Nd3NiGa10 (Pmmm) | DFT (r2SCAN) | volume of the conventional unit cell (14 atoms): 273.8 Å³ | volume per atom: 19.56 Å³
A15 Mo3Si (Pm-3n) | SCAN | cell volume (8 atoms): 115.9 Å³ | volume per atom: 14.49 Å³
Fe4PtPdNi2 (Pmm2) | PET-OMat-S (machine-learned potential) | conventional cell volume (Z = 1): 100.9 Å³
CoAu3Al6 (P3m1) | DFT (r2SCAN) | unit-cell volume: 162.7 Å³ | number of atoms in the cell: 10
YFe (R-3m) | r²SCAN+rVV10 | unit cell volume (hexagonal axes): 276.4 Å³ | number of atoms in the cell: 12
Hf2TaMoGe2 (Pmc21) | DFT (r2SCAN) | unit cell volume (Z = 2): 210.1 Å³
In3As2P (Cmc21) | DFT-PBEsol | volume of the conventional unit cell (Z = 4): 653.2 Å³ | volume per atom: 27.22 Å³
Sb3Se3O (P63/m) | DFT-PBEsol | volume of the conventional unit cell: 359.0 Å³ | number of atoms in the cell: 14 | volume per atom: 25.64 Å³
TaPtNi2Al4 (R3m) | DFT-PBEsol | unit-cell volume (hexagonal axes): 340.0 Å³ | number of atoms in the cell: 24 | volume per atom: 14.17 Å³
Pd8Zn3 (C2/m) | DFT-PBEsol | unit cell volume (Z = 2): 312.8 Å³
rock-salt CaS (Fm-3m) | SCAN | volume of the unit cell (8 atoms): 184.5 Å³ | volume per atom: 23.06 Å³
NbBr3F6 (C2) | r²SCAN+rVV10 | conventional cell volume: 398.8 Å³ | number of formula units Z: 2
Ba4CoCuAg2N2 (I4/mmm) | SevenNet-l3i5 (machine-learned potential) | cell volume (20 atoms): 518.9 Å³ | volume per atom: 25.95 Å³
NaMnF4 (P21/c) | PBE+U | unit-cell volume (12 atoms): 163.6 Å³
PbReF6 (R-3) | MACE-MPA-0 (machine-learned potential) | conventional cell volume (hexagonal axes, 24 atoms): 502.0 Å³ | volume per atom: 20.92 Å³
Cu4In3Sn3BiSb (Pm) | DFT (r2SCAN) | conventional cell volume: 535.3 Å³ | number of atoms in the cell: 24
α-Li2IrO3 | revPBE+D3 | volume of the unit cell: 211.2 Å³ | number of atoms in the cell: 24 | volume per atom: 8.800 Å³
Cs2SrSe2O8 (R-3m) | DFT-PBEsol | volume of the unit cell (hexagonal axes): 684.5 Å³ | number of formula units Z: 3
FeCu (R-3m) | PET-OMat-S (machine-learned potential) | unit-cell volume (hexagonal axes): 70.23 Å³ | number of atoms in the cell: 6 | volume per atom: 11.71 Å³
Sn2Si5C (I-4) | GFN1-xTB (tight binding) | unit cell volume: 323.9 Å³ | number of formula units Z: 2
Hf3TiC2Se2 (P-3m1) | SevenNet-l3i5 (machine-learned potential) | volume of the conventional unit cell (16 atoms): 248.0 Å³
MgSnSSe (R3m) | DFT (LDA) | unit-cell volume (hexagonal axes): 258.6 Å³ | number of atoms in the cell: 12
Au (Fm-3m) | EAM (force field) | unit cell volume (4 atoms): 67.92 Å³ | volume per atom: 16.98 Å³
Mg3Hf2TiPd6 (Cmmm) | DFT (r2SCAN) | volume of the conventional unit cell (24 atoms): 406.7 Å³